Fe(BF4)F [C2/c] | DFT-HSE06 | optical permittivity ε_opt: 1.89 | refraction index: 1.38 | n_max − n_min: 0.038 | sub-gap reflectivity R: 0.025 | high-frequency polarizability α∞: 5.02 Å³ per formula unit
BaHf(BO3)2 [R-3] | DFT-r2SCAN | optical permittivity ε_opt: 3.19 | lattice contribution to the static dielectric constant: 9.56 | refraction index: 1.79 | n_max − n_min: 0.133 | sub-gap reflectivity R: 0.080 | high-frequency polarizability α∞: 13.1 Å³ per formula unit
Ba2ZnTeO6 [R-3m] | DFT-HSE06 | optical permittivity ε_opt: 3.75 | refraction index: 1.94 | n_max − n_min: 0.016 | sub-gap reflectivity R: 0.102 | high-frequency polarizability α∞: 16.1 Å³ per formula unit
Ca2MgWN4 [Pmn21] | DFT-HSE06 | optical permittivity ε_opt: 4.47 | refraction index: 2.11 | n_max − n_min: 0.054 | sub-gap reflectivity R: 0.128 | high-frequency polarizability α∞: 15.8 Å³ per formula unit
Ba4BiSbO [I4mm] | DFT-HSE06 | optical permittivity ε_opt: 8.07 | refraction index: 2.84 | n_max − n_min: 0.086 | sub-gap reflectivity R: 0.230 | high-frequency polarizability α∞: 43.0 Å³ per formula unit
dolomite-type SrMg(CO3)2 | DFT-HSE06 | optical permittivity ε_opt: 2.56 | refraction index: 1.60 | n_max − n_min: 0.162 | sub-gap reflectivity R: 0.053 | high-frequency polarizability α∞: 9.36 Å³ per formula unit
Cs3Fe2S4 [Pnma] | DFT-HSE06 | optical permittivity ε_opt: 4.83 | refraction index: 2.20 | n_max − n_min: 0.665 | sub-gap reflectivity R: 0.140 | high-frequency polarizability α∞: 35.6 Å³ per formula unit
Ag2ZnSiSe4 [I-4] | r2SCANh | optical permittivity ε_opt: 6.51 | lowest optical phonon frequency at Γ: 24 cm⁻¹ | highest Γ-point phonon frequency including LO–TO splitting: 423 cm⁻¹
CaAl2Si2-type BaCd2As2 [P-3m1] | r2SCAN and r2SCAN+rVV10 | optical permittivity ε_opt: 11.7 | lattice contribution to the static dielectric constant: 8.50 | refraction index: 3.42 | n_max − n_min: 0.245 | sub-gap reflectivity R: 0.300 | high-frequency polarizability α∞: 25.4 Å³ per formula unit
Sb16Se21S3 [P-1] | r2SCAN and r2SCAN+rVV10 | optical permittivity ε_opt: 14.1 | refraction index: 3.76 | n_max − n_min: 1.050 | sub-gap reflectivity R: 0.336 | high-frequency polarizability α∞: 214 Å³ per formula unit | highest polar longitudinal optical phonon frequency: 314 cm⁻¹
CsYHgSe3 [Cmcm] | HSEsol | optical permittivity ε_opt: 5.46 | lowest optical phonon frequency at Γ: 33 cm⁻¹ | highest Γ-point phonon frequency including LO–TO splitting: 221 cm⁻¹
half-Heusler TmNiSb | DFT-r2SCAN | optical permittivity ε_opt: 16.5 | lattice contribution to the static dielectric constant: 2.98 | refraction index: 4.06 | n_max − n_min: 0.000 | sub-gap reflectivity R: 0.366 | high-frequency polarizability α∞: 12.2 Å³ per formula unit